## GeIrS (P21/c)
r2SCAN with spin–orbit coupling results
spin splitting of the valence band: 0.00 meV
linear spin-splitting coefficient for holes: 0.00 eV Å
spin splitting ΔCB: 0.00 meV
k-linear conduction-band spin-splitting coefficient: 0.00 eV Å